Simulation summary

With GGA-PBEsol, we obtain for tetragonal Fe₂CoNi₂ (I4mm) (remark: doubtful; another spin order may be lower) a magnetic moment of 7.93 μB per formula unit.

With r2SCAN+U, we obtain for trigonal NaAgCuFeO₄ (P3m1) a magnetic moment of 3.00 μB per formula unit.

Calculations on tetragonal Fe₄SiAs₂ (I4/mcm) with r2SCAN meta-GGA yield a magnetic moment of 8.93 μB per formula unit.

Calculations on orthorhombic NiIr (Pmmn) with r2SCAN meta-GGA yield a magnetic moment of 0.00 μB per formula unit.

With r2SCAN meta-GGA, we obtain for monoclinic InCr₃S₅ (C2/m) a magnetic moment of 0.00 μB per formula unit.

With r2SCAN+rVV10, we obtain for rhombohedral LuInS₂ (R-3m) a magnetic moment of 0.00 μB per formula unit.

With GGA-PBEsol, we obtain for rhombohedral MnHfBr₆ (R-3) a magnetic moment of 0.00 μB per formula unit.

Calculations on CuAu8In7Se16 (P2) with r2SCAN meta-GGA yield a magnetic moment of 0.00 μB per formula unit.

With r2SCAN0, we obtain for Y2ZrO5 (Cmcm) a magnetic moment of 0.00 μB per formula unit.

Calculations on CaFeO3 (Pnma) with r2SCAN+U yield a magnetic moment of 4.0 μB per formula unit.

Calculations on monoclinic Cu₂CdSiSeS₃ (Cm) with r2SCAN+rVV10 yield a magnetic moment of 0.00 μB per formula unit.

With r2SCAN+rVV10, we obtain for orthorhombic Dy₄GeTe₃ (Cmmm) (remark: 4f moments left out) a magnetic moment of 0.00 μB per formula unit.

Calculations on CsAs3O4Cl2 (C2) with r2SCANh yield a magnetic moment of 0.00 μB per formula unit.

With TASK, we obtain for SrMnTeO6 (P312) (remark: other calculations of this phase find no net moment) a magnetic moment of 3.00 μB per formula unit.

Calculations on monoclinic CuNb₄Se₈ (C2/m) with r2SCAN+rVV10 yield a magnetic moment of 0.00 μB per formula unit.

Calculations on monoclinic Sm₂MnRhO₆ (P2₁/c) with r2SCAN meta-GGA (remark: 4f moments left out) yield a magnetic moment of 0.00 μB per formula unit.

Calculations on orthorhombic Sr₃O₂(SO₄) (Cmc2₁) with r2SCAN meta-GGA yield a magnetic moment of 0.00 μB per formula unit.

Calculations on tetragonal Lu₄ScRu₃ (P4/mmm) with r2SCAN meta-GGA yield a magnetic moment of 0.00 μB per formula unit.

With DFT-LDA, we obtain for cubic V₆AlSn (Pm-3) a magnetic moment of 0.23 μB per formula unit.

Calculations on hexagonal YPtGe (P-62m) with r2SCAN meta-GGA yield a magnetic moment of 0.00 μB per formula unit.

Calculations on hexagonal Mn₃Sn (P6₃/mmc) with r2SCAN meta-GGA yield a magnetic moment of 0.00 μB per formula unit.

With HSE06 hybrid DFT, we obtain for monoclinic RbAlS₃ (Cc) a magnetic moment of 0.00 μB per formula unit.

Calculations on monoclinic Sr₂RuNbO₆ (C2/m) with GGA-PBE (remark: another spin order may be lower) yield a magnetic moment of 0.99 μB per formula unit.

With r2SCAN+U, we obtain for Cs2NiAlMo4O16 (P-1) a magnetic moment of 0.00 μB per formula unit.

Calculations on rhombohedral germanium monoarsenide (GeAs) (R3m) with r2SCAN meta-GGA yield a magnetic moment of 0.00 μB per formula unit.

Calculations on Fe3MnB2 (Fmm2) with HISS yield a magnetic moment of 12.00 μB per formula unit.

With r2SCAN meta-GGA, we obtain for Sc4HfTiCo6 (I4/mmm) (remark: doubtful; another spin order may be lower) a magnetic moment of 2.56 μB per formula unit.

Calculations on trigonal Co₂NiAl₃ (P3m1) with GGA-PBEsol (remark: another spin order may be lower) yield a magnetic moment of 2.36 μB per formula unit.

Calculations on tetragonal Mg₂AlSbN₄ (I-4) with r2SCAN meta-GGA yield a magnetic moment of 0.00 μB per formula unit.

With r2SCAN+U, we obtain for rhombohedral MnHf(BO₃)₂ (R-3) a magnetic moment of 0.00 μB per formula unit.

Calculations on tetragonal NaCaVF₆ (P4₂nm) with r2SCAN+U yield a magnetic moment of 2.00 μB per formula unit.

Calculations on orthorhombic Mg₄TiAu₅ (Pmmm) with r2SCAN meta-GGA yield a magnetic moment of 0.00 μB per formula unit.